First-principles data

HSE06+D3 gives ordered Hg0.5Cd0.5Te (Pnma, no. 62) a magnetic moment of 0.0 μB/atom. DFT-r2SCAN predicts that CuF6V (P-1, no. 2) has a magnetic moment of 0.0 μB/atom.